At the r²SCAN level, Y₂NiPdGa₄ in Amm2 shows a hull distance of 21 meV per atom, a cohesive energy (E_coh) of 4.31 eV per atom, a density of states at the Fermi level of 0.39 per eV per atom, an unrenormalised electronic heat capacity coefficient of 7.28 mJ/(mol K²) and a D_calc of 7.28 g/cm^3.

According to r²SCAN, Mg₂RhGe in P6₃/mmc has a hull distance of 0.0 meV per atom, a cohesive energy (E_coh) of 3.71 eV per atom, a density of states at the Fermi level of 0.23 per eV per atom, an unrenormalised electronic heat capacity coefficient of 2.20 mJ/(mol K²) and a D_calc of 5.38 g/cm^3.